Calculated properties

BaSO4 [P21/c] was studied in r2SCAN meta-GGA, where its splitting of the top two valence bands equals 0.00 eV.
Within r2SCAN meta-GGA, Sc$_3$Zr$_2$Zn$_3$ [Immm] is found to have a formation energy of -0.27 eV/atom.
B on Si's site in Si2(CN2)N2 [Aea2] (in equilibrium with the phases into which the crystal would decompose) was studied in r²SCAN with HSE06 band edges (remark: further charges may be stable), where its formation energy at the VBM for charge state 0 equals 2.29 eV and its formation energy at the VBM for charge state -1 equals 4.07 eV.
Yb$_5$Si$_4$ [Pnma] was studied in r2SCAN meta-GGA, where its mean Bader effective charge Q$_B$ of Yb equals 1.36 e and its mean Bader effective charge Q$_B$ of Si equals -1.70 e.
Negative charge carriers (e⁻) in Hg$_2$CdSeS$_2$ [Cmc2$_1$] was studied in r²SCAN+SOC (remark: The undoped crystal's own electrons and holes change the coefficient by 10 μV/K or more up to 10¹⁸ per cm³ at 600 K and up to 10¹⁸ at 900 K, and the second set's often at heavier doping and lower temperature too. Those values hang on the gap, and on giving electrons and holes the same relaxation time. r2SCAN usually makes a gap too narrow. HSE06 gives these bands a gap of 0.79 eV), where its maximum power factor per unit relaxation time (PF/τ) at 300 K equals 0.74 ×10¹⁰ W/(m K² s), its maximum power factor per unit relaxation time (PF/τ) at 600 K equals 2.2 ×10¹⁰ W/(m K² s) and its maximum power factor per unit relaxation time (PF/τ) at 900 K equals 4.3 ×10¹⁰ W/(m K² s).
SrMgAg2Au4 [R-3m] was studied in r2SCAN meta-GGA, where its interband ε$_2$ at 3 eV equals 5.5 and its interband ε$_2$ at 5 eV equals 4.1.
Within r2SCAN meta-GGA, CaPt$_3$P [P4mm] is found to have a minimum platinum–phosphorus bond distance d$_{min}$ of 2.21 Å and a minimum calcium–platinum bond distance d$_{min}$ of 2.94 Å.
Within r2SCAN meta-GGA, BaCaAu$_4$In$_2$ [R-3m] is found to have a C11 of 106 GPa, a C12 of 57.6 GPa, a C13 of 38.7 GPa, a C33 of 43.2 GPa, a C44 of 20.5 GPa and a C14 of -5.2 GPa.